Calculated properties

| compound | space group | case | functional | semilocal ionisation potential IP = E_vac − EV [eV] | semilocal electron affinity χ = E_vac − EC [eV] |
|---|---|---|---|---|---|
| AgIn3As2Te2 (101) | C2 | - | r2SCAN+rVV10 | 4.98 | 4.65 |
| LaYO2(CN2) | P21/m | (111)-oriented surface | r2SCAN+rVV10 | 5.51 | 1.51 |
| Ra2LaSbO6 (100) | Fm-3m | - | r²SCAN | 4.73 | 0.11 |
| CrV5F24 (001) | P-1 | - | r2SCAN+rVV10 | 8.48 | 8.00 |